With PBEsol, we obtain for Sc5AlN6 (P2/m) (remark: doubtful: the gap is so narrow that the bands may be crossed or inverted) a calculated minimum direct band gap of 0.027 eV.